ScSeS (space group #12)
functional: r²SCAN
Sc a-axis RMS displacement at 298 K: 0.108 Å
RMS atomic displacement (Sc, b axis, 298 K): 0.089 Å
Sc c-axis RMS displacement at 298 K: 0.089 Å
Se a-axis RMS displacement at 298 K: 0.104 Å
RMS atomic displacement (Se, b axis, 298 K): 0.102 Å
Se c-axis RMS displacement at 298 K: 0.119 Å

Ba₂CuO₂F₂ (space group #139)
functional: r²SCAN
F c-axis RMS displacement at 298 K: 0.108 Å
u_rms of F perpendicular to c at 298 K: 0.137 Å

Nb2FePtSn2 (space group I-42d)
functional: r²SCAN
Sn c-axis RMS displacement at 298 K: 0.065 Å
u_rms of Sn perpendicular to c at 298 K: 0.065 Å

ytterbium thioaluminate (space group #66)
functional: r²SCAN
S a-axis RMS displacement at 298 K: 0.089 Å
RMS atomic displacement (S, b axis, 298 K): 0.103 Å
S c-axis RMS displacement at 298 K: 0.099 Å

Mg₇Si₈O₂₂(O₂) (space group #12)
functional: r²SCAN
O a-axis RMS displacement at 298 K: 0.081 Å
RMS atomic displacement (O, b axis, 298 K): 0.089 Å
O c-axis RMS displacement at 298 K: 0.085 Å

Ca₂Rh₅B₄ (space group #69)
functional: r²SCAN
B a-axis RMS displacement at 298 K: 0.077 Å
RMS atomic displacement (B, b axis, 298 K): 0.089 Å
B c-axis RMS displacement at 298 K: 0.071 Å

monoclinic silicon pyrophosphate
functional: r²SCAN
Si a-axis RMS displacement at 298 K: 0.056 Å
RMS atomic displacement (Si, b axis, 298 K): 0.062 Å
Si c-axis RMS displacement at 298 K: 0.058 Å
P a-axis RMS displacement at 298 K: 0.056 Å
RMS atomic displacement (P, b axis, 298 K): 0.055 Å
P c-axis RMS displacement at 298 K: 0.057 Å

BaCaSi (space group #129)
functional: r²SCAN
Ba c-axis RMS displacement at 298 K: 0.118 Å
u_rms of Ba perpendicular to c at 298 K: 0.157 Å
Ca c-axis RMS displacement at 298 K: 0.123 Å
u_rms of Ca perpendicular to c at 298 K: 0.105 Å
Si c-axis RMS displacement at 298 K: 0.109 Å
u_rms of Si perpendicular to c at 298 K: 0.115 Å

Ba2CaMgAl2F14 (space group C2/c)
functional: r²SCAN
Mg a-axis RMS displacement at 298 K: 0.086 Å
RMS atomic displacement (Mg, b axis, 298 K): 0.080 Å
Mg c-axis RMS displacement at 298 K: 0.079 Å
Al a-axis RMS displacement at 298 K: 0.079 Å
RMS atomic displacement (Al, b axis, 298 K): 0.076 Å
Al c-axis RMS displacement at 298 K: 0.080 Å

M-fergusonite erbium niobate
functional: r²SCAN
O a-axis RMS displacement at 298 K: 0.082 Å
RMS atomic displacement (O, b axis, 298 K): 0.079 Å
O c-axis RMS displacement at 298 K: 0.082 Å

Lu2S3 (space group R-3c)
functional: r²SCAN
Lu c-axis RMS displacement at 298 K: 0.087 Å
u_rms of Lu perpendicular to c at 298 K: 0.086 Å
S c-axis RMS displacement at 298 K: 0.096 Å
u_rms of S perpendicular to c at 298 K: 0.092 Å

Na₂CoSe₂ (space group #72)
functional: r²SCAN
Se a-axis RMS displacement at 298 K: 0.142 Å
RMS atomic displacement (Se, b axis, 298 K): 0.132 Å
Se c-axis RMS displacement at 298 K: 0.120 Å

NaAlSi₃O₈ (space group #2)
functional: r²SCAN
Si a-axis RMS displacement at 298 K: 0.079 Å
RMS atomic displacement (Si, b axis, 298 K): 0.073 Å
Si c-axis RMS displacement at 298 K: 0.077 Å
O a-axis RMS displacement at 298 K: 0.114 Å
RMS atomic displacement (O, b axis, 298 K): 0.105 Å
O c-axis RMS displacement at 298 K: 0.107 Å

HfTiS₄ (space group #12)
functional: r2SCAN+rVV10
S a-axis RMS displacement at 298 K: 0.089 Å
RMS atomic displacement (S, b axis, 298 K): 0.081 Å
S c-axis RMS displacement at 298 K: 0.088 Å

CaSc₃(BO₃)₄ (space group #155)
functional: r²SCAN
Ca c-axis RMS displacement at 298 K: 0.104 Å
u_rms of Ca perpendicular to c at 298 K: 0.106 Å
Sc c-axis RMS displacement at 298 K: 0.084 Å
u_rms of Sc perpendicular to c at 298 K: 0.072 Å
B c-axis RMS displacement at 298 K: 0.088 Å
u_rms of B perpendicular to c at 298 K: 0.074 Å

Rb₅LiNiSi₂O₈ (space group #15)
functional: r2SCAN+U
Rb a-axis RMS displacement at 298 K: 0.170 Å
RMS atomic displacement (Rb, b axis, 298 K): 0.136 Å
Rb c-axis RMS displacement at 298 K: 0.138 Å
Li a-axis RMS displacement at 298 K: 0.113 Å
RMS atomic displacement (Li, b axis, 298 K): 0.139 Å
Li c-axis RMS displacement at 298 K: 0.122 Å

Ca₂RhNbO₆ (space group #14)
functional: r²SCAN
Ca a-axis RMS displacement at 298 K: 0.082 Å
RMS atomic displacement (Ca, b axis, 298 K): 0.079 Å
Ca c-axis RMS displacement at 298 K: 0.085 Å
Rh a-axis RMS displacement at 298 K: 0.050 Å
RMS atomic displacement (Rh, b axis, 298 K): 0.048 Å
Rh c-axis RMS displacement at 298 K: 0.050 Å

TiTa₂C₃ (space group #71)
functional: r²SCAN
Ti a-axis RMS displacement at 298 K: 0.056 Å
RMS atomic displacement (Ti, b axis, 298 K): 0.054 Å
Ti c-axis RMS displacement at 298 K: 0.055 Å
Ta a-axis RMS displacement at 298 K: 0.048 Å
RMS atomic displacement (Ta, b axis, 298 K): 0.050 Å
Ta c-axis RMS displacement at 298 K: 0.048 Å

BaMg₃(CO₃)₄ (space group #155)
functional: r²SCAN
O c-axis RMS displacement at 298 K: 0.115 Å
u_rms of O perpendicular to c at 298 K: 0.093 Å

calcium carbonate-IIIb
functional: r²SCAN
O a-axis RMS displacement at 298 K: 0.108 Å
RMS atomic displacement (O, b axis, 298 K): 0.108 Å
O c-axis RMS displacement at 298 K: 0.109 Å

TiMoC2 (space group R3m)
functional: r²SCAN
Ti c-axis RMS displacement at 298 K: 0.047 Å
u_rms of Ti perpendicular to c at 298 K: 0.049 Å
Mo c-axis RMS displacement at 298 K: 0.039 Å
u_rms of Mo perpendicular to c at 298 K: 0.041 Å
C c-axis RMS displacement at 298 K: 0.056 Å
u_rms of C perpendicular to c at 298 K: 0.056 Å

GaAlAsP (space group #160)
functional: r²SCAN
Ga c-axis RMS displacement at 298 K: 0.088 Å
u_rms of Ga perpendicular to c at 298 K: 0.086 Å
Al c-axis RMS displacement at 298 K: 0.086 Å
u_rms of Al perpendicular to c at 298 K: 0.088 Å
As c-axis RMS displacement at 298 K: 0.082 Å
u_rms of As perpendicular to c at 298 K: 0.083 Å

double perovskite Sr₂HoSbO₆
functional: r²SCAN
Sr a-axis RMS displacement at 298 K: 0.083 Å
RMS atomic displacement (Sr, b axis, 298 K): 0.088 Å
Sr c-axis RMS displacement at 298 K: 0.084 Å
Ho a-axis RMS displacement at 298 K: 0.059 Å
RMS atomic displacement (Ho, b axis, 298 K): 0.059 Å
Ho c-axis RMS displacement at 298 K: 0.060 Å

Ti₅AlSb₂ (space group #140)
functional: r²SCAN
Ti c-axis RMS displacement at 298 K: 0.079 Å
u_rms of Ti perpendicular to c at 298 K: 0.074 Å
Al c-axis RMS displacement at 298 K: 0.065 Å
u_rms of Al perpendicular to c at 298 K: 0.076 Å
Sb c-axis RMS displacement at 298 K: 0.083 Å
u_rms of Sb perpendicular to c at 298 K: 0.068 Å